First-principles data

With DFT (r2SCAN), we obtain for Co3SnTe5 in P2/m, #10 a plasma energy ħω_p of 2.17 eV, a root mean square (RMS) electron velocity on the Fermi surface of 3.39 ×10⁵ m/s, a λ × ρ0 of 38.3 ×10⁻¹⁶ Ω m², a minimum plasma frequency of 1.73 eV, a maximum Drude plasma frequency of 2.78 eV and a resistivity scaling figure of merit ρλ for the best axis of 25.5 ×10⁻¹⁶ Ω m².
With r2SCAN+rVV10 shifted to the HSE06 gap, we obtain for C7H8N2O3 in Pnma, #62 a calculated absorption onset relative to the band gap of 0.06 eV, a direct absorption edge (α = 10 μm⁻¹) of 2.42 eV, a direct contribution to the absorption coefficient at 589 nm of 0.00 per μm and an ideal solar conversion efficiency of a 0.5 micron thick PV cell without phonon-assisted absorption of 10.2 %.
Calculations on Ba2ISb in R-3m, #166 with hybrid DFT (HSE06) yield a calculated Eg^dir of 1.60 eV.
Calculations on CrGeNO in Pmc2_1, #26 with r2SCAN + spin-orbit coupling yield a magnetocrystalline anisotropy constant of 0.22 MJ/m³ and a magnetic anisotropy energy (MAE) of 0.065 meV per magnetic atom.
With DFT (r2SCAN), we obtain for CaSn2 in P-3m1, #164 a softest optical mode frequency at q = 0 (negative if unstable) of 129.3 cm⁻¹.
Calculations on the PtS(101)/trigonal La2O3(0001) heterojunction with r2SCAN+rVV10 with HSE06 band edges yield a barrier height for holes going from the film to the substrate of 1.60 eV and a barrier height for electrons going from the substrate to the film of -2.11 eV.
With r2SCAN+rVV10, we obtain for As(0001)/TiTc(111) a work of separation of 3.54 J/m^2, a shortest interfacial contact distance of 2.43 Å and a Φ(film) − Φ(substrate) of 0.217 eV.
Calculations on GeO8Sn3 in Pmmm, #47 with hybrid DFT (HSE06) yield a lattice parameter a of 3.114 Å, a b-axis lattice constant of 6.581 Å, a c-axis length of 6.648 Å, a density of 6.785 g cm⁻³ and a nearest-neighbor distance averaged over all atoms of 1.987 Å.
Calculations on Cl8KMnSn2 in P-1, #2 with r2SCAN+U+rVV10 yield a CBM effective mass of 1.70 m₀.
Calculations on Fe6HSi6 in P3, #143 with DFT (r2SCAN) yield a bulk elastic modulus of 216 GPa.
With DFT (PBEsol), we obtain for KLi2RbSe2 in P4mm, #99 a calculated Eg (direct) of 2.495 eV.
With r2SCAN shifted to the HSE06 gap, we obtain for Ag3LiO6Pt2 in C2/m, #12 a calculated absorption onset relative to the band gap of 0.46 eV, a direct absorption edge (α = 10 μm⁻¹) of 3.15 eV, a direct contribution to the absorption coefficient at 589 nm of 0.00 per μm and an ideal solar conversion efficiency of a 0.5 micron thick PV cell without phonon-assisted absorption of 6.5 %.
With DFT (r2SCAN), we obtain for AgMoTaW in Pmmm, #47 a softest optical mode frequency at q = 0 (negative if unstable) of 81.88 cm⁻¹, an electron-phonon mass enhancement parameter λ of 0.730 and an average distance an electron travels between collisions at 300 K of 3.893 nm.
Calculations on AlCu in Pm-3m, #221 (+1.6% isotropic strain within the (001) plane) with EAM (force field) yield a softest optical mode frequency at q = 0 (negative if unstable) of 365.9 cm⁻¹.
With DFT (r2SCAN), we obtain for La2RhSn3 in Cm, #8 a DOS at the Fermi level (SOC included) of 0.74 per eV per atom.
With PBEsol+DMFT, we obtain for C2MnY in P6_3/mmc, #194 a maximum dynamically screened moment of a d shell in the paramagnetic state of 2.441 μB and a max. instantaneous d moment of 2.913 μB.
With r2SCAN+rVV10, we obtain for SeSnY2 in R-3m, #166 a DOS at the Fermi level (SOC included) of 0.25 per eV per atom.
Calculations on Au2Si2Sm in I4/mmm, #139 with DFT (r2SCAN) yield an electron–phonon mass-enhancement parameter λ of 0.36, a Σλ_ν/λ for the three lowest phonon branches (ν = 1–3) of 26 %, a SC transition temperature with 4f magnetism ignored of 0.00 K, an anisotropic-gap critical temperature with the 4f electrons treated as non-magnetic of 0.00 K, an electronic specific heat coefficient γ including electron-phonon enhancement of 3.8 mJ/(K² mol of formula units) and a D(EF) including both spins of 0.24 per eV per atom.
Calculations on Ga4LaNa in P-6m2, #187 with DFT (r2SCAN) yield a 5d-projected local density of states at the Fermi level per eV per lanthanum atom of 0.073, a 4f-projected local density of states at the Fermi level per eV per lanthanum atom of 0.020, a 4s-projected local density of states at the Fermi level per eV per gallium atom of 0.011 and a 4p-projected local density of states at the Fermi level per eV per gallium atom of 0.031.
Calculations on HgMgSeTe in Pmn21 with SCAN yield a V/N of 30.2 Å3/atom.
With DFT (r2SCAN), we obtain for B2CoTa in Pnma, #62 a density of 11.56 g cm⁻³, a signed distance to the hull of all other phases (positive above) of 18 meV atom⁻¹, a cohesive energy of the solid of 6.88 eV/atom and a DOS at the Fermi level of 0.33 per eV per atom.
Calculations on Ca6OSc2 in Fm-3m, #225 with HISS yield a calculated bandgap of 0.00 eV.
Calculations on Al2BaZn9 in I4_1/amd, #141 with DFT (r2SCAN) yield a formation enthalpy of -0.17 eV/atom.
With DFT (r2SCAN), we obtain for CrNi3S2Se2 in Cmm2, #35 a bulk elastic modulus of 50 GPa.
With DFT (r2SCAN), we obtain for Ag2Se2Sr in R-3m, #166 a Vzz(Ag) of 7.43 ×10²¹ V/m², an EFG asymmetry parameter η at the Ag site of 0.00, a Vzz(Sr) of 0.75 ×10²¹ V/m², an EFG asymmetry parameter η at the Sr site of 0.00, a modulus of the strontium nuclear quadrupole coupling e²Qq/h of 5.55 MHz and a highest Sr NQR frequency of 0.925 MHz.
Calculations on Cs4Ga12HgP4Sb6 in I-43m, #217 (temperature: 900, bands: hse06, carriers: electrons, doping: 19) with perturbation theory (r2SCAN) yield a high-frequency dielectric constant used as input to AMSET of 14.6.
Calculations on C16H15ClN2OS in P-1, #2 with r2SCAN+rVV10 yield a V/N of 10.2 Å3/atom.
With hybrid DFT (HSE06), we obtain for In5N2PAs2 in Cm a V/N of 21.8 Å3/atom.
Calculations on Co2TiZn in Fm-3m, #225 with DFT (r2SCAN) yield a largest on-site spin moment (sphere-integrated) of 1.15 μB.
Calculations on C13H10CrO5 in P-1 with r2SCAN+rVV10 yield a conduction-band density-of-states effective mass of 13 m₀, a conduction-band effective DOS at 300 K of 1.2e+21 per cm³, an energy separation between the two lowest conduction bands of 0.00 eV, a hole density-of-states effective mass of 16 m₀, an effective DOS Nv (T = 300 K) of 1.6e+21 per cm³ and a ΔE(VB1–VB2) of 0.04 eV.
Calculations on BiMgZn in C2/m, #12 with r2SCAN+rVV10 yield a reflectance at a wavelength of 450 nm of 63 %, a reflectance at a wavelength of 550 nm of 57 %, a reflectance at a wavelength of 633 nm of 57 % and a reflectance at a wavelength of 650 nm of 57 %.
Calculations on BaPd4SnAs2 in P4/mmm with hybrid DFT (HSE06) yield a calculated bandgap of 0.00 eV.